- LaAlO₃ in #2: DFT (r2SCAN) 45 component of the elastic stiffness tensor in Voigt notation 4.0 GPa, 46 component of the elastic stiffness tensor in Voigt notation 3.7 GPa, 56 component of the elastic stiffness tensor in Voigt notation -7.6 GPa
- KAuI₄ in #14: r2SCAN+rVV10 46 component of the elastic stiffness tensor in Voigt notation 0.8 GPa
- orthorhombic LaFeO3 in Pnma: r2SCAN+U 11 component of the elastic stiffness tensor in Voigt notation 251 GPa, 12 component of the elastic stiffness tensor in Voigt notation 113 GPa, 13 component of the elastic stiffness tensor in Voigt notation 125 GPa, 22 component of the elastic stiffness tensor in Voigt notation 280 GPa, 23 component of the elastic stiffness tensor in Voigt notation 138 GPa, 33 component of the elastic stiffness tensor in Voigt notation 308 GPa
- Sr₅Se₇ in #2: r2SCAN+rVV10 11 component of the elastic stiffness tensor in Voigt notation 62.8 GPa, 12 component of the elastic stiffness tensor in Voigt notation 30.7 GPa, 13 component of the elastic stiffness tensor in Voigt notation 23.2 GPa, 22 component of the elastic stiffness tensor in Voigt notation 71.5 GPa, 23 component of the elastic stiffness tensor in Voigt notation 28.2 GPa, 33 component of the elastic stiffness tensor in Voigt notation 55.3 GPa
- MnTi₂O₅ in #15: r2SCAN+U 46 component of the elastic stiffness tensor in Voigt notation 10.8 GPa
- SrCr₃(BO₃)₄ in #155: r2SCAN+U 11 component of the elastic stiffness tensor in Voigt notation 363 GPa, 12 component of the elastic stiffness tensor in Voigt notation 157 GPa, 13 component of the elastic stiffness tensor in Voigt notation 112 GPa, 33 component of the elastic stiffness tensor in Voigt notation 195 GPa, 44 component of the elastic stiffness tensor in Voigt notation 67.6 GPa, 14 component of the elastic stiffness tensor in Voigt notation 34.4 GPa
- LaY₂Ni₄Al₂ in #12: DFT (r2SCAN) 11 component of the elastic stiffness tensor in Voigt notation 124 GPa, 12 component of the elastic stiffness tensor in Voigt notation 69.2 GPa, 13 component of the elastic stiffness tensor in Voigt notation 75.9 GPa, 22 component of the elastic stiffness tensor in Voigt notation 158 GPa, 23 component of the elastic stiffness tensor in Voigt notation 75.7 GPa, 33 component of the elastic stiffness tensor in Voigt notation 140 GPa
- RbNbO₃ in #2: DFT (r2SCAN) 11 component of the elastic stiffness tensor in Voigt notation 118 GPa, 12 component of the elastic stiffness tensor in Voigt notation 36.6 GPa, 13 component of the elastic stiffness tensor in Voigt notation 36.1 GPa, 22 component of the elastic stiffness tensor in Voigt notation 61.3 GPa, 23 component of the elastic stiffness tensor in Voigt notation 26.1 GPa, 33 component of the elastic stiffness tensor in Voigt notation 74.9 GPa